Simulation summary

1. K₆AgPt₂(HSO₃)(SO₃)₃Cl₄ (#1): r2SCAN unit cell volume 559.2 Å³, number of atoms in the cell 30
2. In₄SbAs₃ (#215): TPSS volume of the conventional unit cell 247.2 Å³, number of formula units Z 1
3. Ni₇Cu (#225): r2SCAN+rVV10 unit cell volume 335.7 Å³, number of formula units Z 4
4. Sr2Mg2ZnCu3Si4 (Cm): WC unit cell volume 439.6 Å³, number of formula units Z 2
5. LaNi₂SnSi (#107): PBE cell volume 187.5 Å³, number of formula units Z 2, volume per atom 18.75 Å³
6. Pb3HgSe3Te (R3m): MACE-MPA-0 (machine-learned potential) unit-cell volume (hexagonal axes, 24 atoms) 713.4 Å³, volume per atom 29.73 Å³
7. Sc2RuAl3 (P63/mmc): MACE-MPA-0 (machine-learned potential) cell volume (12 atoms) 206.7 Å³
8. W₂CoAg (#47): MACE-MPA-0 (machine-learned potential) cell volume (Z = 1) 58.76 Å³, volume per atom 14.69 Å³
9. CdZnSe₂ (#122): r2SCAN+rVV10 cell volume V 403.4 Å³, number of formula units Z 4
10. R8 Ge: LDA cell volume (hexagonal axes) 475.5 Å³, number of atoms in the cell 24
11. PbMg₂GeN₄ (#31): r2SCAN volume of the unit cell 212.6 Å³, number of formula units Z 2, volume per atom 13.29 Å³
12. w-BN (P63mc): PET-OMAD-S (machine-learned potential) unit-cell volume 23.50 Å³, number of atoms in the cell 4
13. LaAc₃Fe₄O₁₂ (#229): r2SCAN+U volume of the conventional unit cell 498.8 Å³, number of formula units Z 2
14. Na₂AlH₅ (#123): AM05 volume of the unit cell (Z = 1) 99.62 Å³
15. LuZrNS (R3m): PBE volume of the conventional unit cell (hexagonal axes) 187.4 Å³, number of formula units Z 3
16. Ni₃PdSi₄ (#6): r2SCAN cell volume (Z = 1) 101.2 Å³
17. ZrAlB₄ (#47): LDA cell volume 54.61 Å³, number of atoms in the cell 6
18. Rb2SnBrI3 (Immm): PBEsol cell volume 636.7 Å³, number of formula units Z 2, volume per atom 45.48 Å³
19. orthorhombic inverse perovskite Ca₃GeO (#62): r2SCAN unit cell volume (Z = 4) 417.4 Å³
20. Cs₃ReO₄ (#121): MACE-MPA-0 (machine-learned potential) volume of the conventional unit cell (Z = 2) 395.0 Å³
21. LaCoAlCmO₆ (#4): r2SCAN+U unit cell volume (20 atoms) 216.6 Å³, volume per atom 10.83 Å³
22. Mo (P63/mmc): MS2 cell volume V (2 atoms) 31.57 Å³
23. oP10-CrB₄: r2SCAN unit cell volume (Z = 2) 73.15 Å³, volume per atom 7.315 Å³
24. Pt₃Ga (#140): PBEsol unit cell volume 235.9 Å³, number of formula units Z 4